First-principles data

Rb2Li4PSb (Pmm2) by optPBE-vdW → volume of the unit cell 213.2 Å³, number of atoms in the cell 8
palladium by DFT (PBE) → volume of the unit cell (4 atoms) 61.47 Å³
Ru5Ta2W (Fmm2, #42) by hybrid DFT (HSE06) → volume of the unit cell (Z = 4) 472.0 Å³
Co7Fe (P-6m2, #187) by DFT (r2SCAN) → volume of the unit cell 86.54 Å³, number of formula units Z 1
ZnRuMnV (F-43m, #216) by MACE-MPA-0 (machine-learned potential) → volume of the unit cell 214.3 Å³, number of formula units Z 4
In8Al2P8BiSb (Pm, #6) by PET-MAD-S 1.6 (machine-learned potential) → volume of the unit cell (20 atoms) 532.9 Å³, volume per atom 26.64 Å³
Al2CuAg2 (Immm, #71) by PET-MAD-S 1.6 (machine-learned potential) → volume of the unit cell (Z = 2) 154.5 Å³
BiIn6Ba2Sb (Amm2, #38) by DFT (r2SCAN) → volume of the unit cell 653.1 Å³, number of atoms in the cell 20